First-principles data

With PBEsol, we obtain for TaNb3As4 [P21/m] (at 3 GPa) a density of states within about 0.4 eV of the Fermi level of 0.506 states/eV per atom.